Simulation summary

formula; symmetry; theory; threshold energy for direct absorption of 1 per micrometer [eV]; computed blueshift of the absorption onset from the bandgap [eV]; threshold energy for direct absorption of 10 per micrometer [eV]; optical absorption coefficient for vertical transitions at a wavelength of 589 nm [per μm]; η_max of an ideal 0.5 μm thick solar cell (direct transitions only) [%]
Sr₂MgSi₂O₇; P2₁/c, no. 14; r2SCAN shifted to the HSE06 gap; 6.73; 0.40; 7.73; 0.00; 0.0